DFT results

Formula & Symmetry & Case & Functional & Remark & Result \\
\hline
Nb2O2IBr3 & P1 & +1% uniaxial strain along [010] & HSE06+D3(BJ) & without LO-TO splitting & top optical phonon 532 cm-1 \\
Ca$_3$Te$_2$ & R-3m, no. 166 & - & r2SCAN+rVV10 & - & absorption of a small sphere in water (400 to 700 nm) 6.1 μm²/μm³; absorption of a small sphere in water (700 to 1350 nm) 14 μm²/μm³ \\